Calculated properties

- ZrMoRu [No. 107]: PET-OMat-S (machine-learned potential) cell volume (Z = 2) 102.7 Å³